We ran r²SCAN on Si5C in P2/m, No. 10 and found that its shortest distance from C to its first shell of neighbours is 1.628 Å and its longest distance from C to its first shell of neighbours is 1.628 Å.